formula	space group	method	result
ZnSnSb2	I-42d	DFT (PBE)	cell volume V 519.1 Å³; number of atoms in the cell 16
α-Sn	-	rSCAN	unit cell volume (8 atoms) 282.9 Å³
PbCdS2	Cm	DFT-LDA	unit-cell volume 531.9 Å³; number of atoms in the cell 24
Ti3C2Si MAX phase	-	DFT (r2SCAN)	unit-cell volume (Z = 2) 144.1 Å³
Ga4AsP2Bi	P-42m	hybrid DFT (HSE06)	unit-cell volume (Z = 1) 188.2 Å³
monoclinic ScGe2	#11	PET-MAD-S 1.6 (machine-learned potential)	unit cell volume (Z = 2) 110.5 Å³
orthorhombic K2Cd3Bi4	#64	DFT (r2SCAN)	unit cell volume 1131 Å³; number of formula units Z 4; volume per atom 31.41 Å³
orthorhombic GaInNAs	#31	PET-OMat-S (machine-learned potential)	conventional cell volume 155.5 Å³; number of atoms in the cell 8
tetragonal CaMnRhP2	#119	hybrid DFT (HSE06)	cell volume V (Z = 2) 150.9 Å³
tetragonal SrCuBiF	#129	DFT (r2SCAN)	cell volume (Z = 2) 173.6 Å³
In4Te2SeS	R3m	HSE06+D3	volume of the unit cell (hexagonal axes) 771.9 Å³; number of atoms in the cell 24
tetragonal Ta2Nb2NiPd	#99	DFT-LDA	unit cell volume 93.29 Å³; number of atoms in the cell 6
hexagonal Mn2Ni3Si	#194	DFT (r2SCAN)	volume of the unit cell 143.0 Å³; number of formula units Z 2
cubic PbCaZrHfO6	#216	SevenNet-0 (machine-learned potential)	unit-cell volume (Z = 4) 575.3 Å³
CdSn5Te5S	Cm	DFT (r2SCAN)	unit cell volume (24 atoms) 754.5 Å³; volume per atom 31.44 Å³
cubic Ru3Ge	#221	PET-OMat-S (machine-learned potential)	unit cell volume 56.75 Å³; number of formula units Z 1
tetragonal HfNbIn	#107	mBEEF	unit cell volume (Z = 2) 120.0 Å³; volume per atom 20.00 Å³
YLuAl2O6	I-42m	PET-OMat-S (machine-learned potential)	unit cell volume 202.7 Å³; number of formula units Z 2; volume per atom 10.13 Å³
tetragonal Ba2Au7Al	#115	DFT (r2SCAN)	unit-cell volume (10 atoms) 241.6 Å³
tetragonal Ta2V	#129	PET-OMat-S (machine-learned potential)	volume of the conventional unit cell 100.6 Å³; number of atoms in the cell 6
hexagonal RuN	#189	DFT (PBEsol)	unit cell volume (Z = 3) 62.77 Å³; volume per atom 10.46 Å³
triclinic Cu8HgCd15In7BS32	#1	r2SCANh	cell volume 1457 Å³; number of atoms in the cell 64
tetragonal CaIn2Zn3	#123	DFT (PBEsol)	cell volume V (6 atoms) 125.2 Å³
monoclinic InScGaY2N5	#8	PET-MAD-S 1.6 (machine-learned potential)	volume of the unit cell 309.3 Å³; number of atoms in the cell 20
monoclinic Ga4AlP5	#8	PET-OMat-S+D3(BJ) (machine-learned potential)	unit cell volume 403.8 Å³; number of formula units Z 2
orthorhombic Ta5Nb3Co	#44	DFT (PBEsol)	unit cell volume (Z = 2) 301.4 Å³
ZrMoN	P4/nmm	optB88-vdW	cell volume V (Z = 2) 81.39 Å³
rhombohedral Pb4SSeTe2	#166	DFT (PBEsol)	unit-cell volume (hexagonal axes) 721.1 Å³; number of atoms in the cell 24; volume per atom 30.04 Å³
monoclinic Ga7Al24RuN32	#8	DFT (r2SCAN)	cell volume V (Z = 2) 1368 Å³
InSb	P-3m1	r2SCAN+rVV10	conventional cell volume (Z = 6) 419.9 Å³
LuOs2BC	Cmcm	DFT (r2SCAN)	volume of the unit cell (Z = 4) 262.8 Å³
cubic Ba2TlTaO6	#225	SCAN+rVV10	unit-cell volume (40 atoms) 593.3 Å³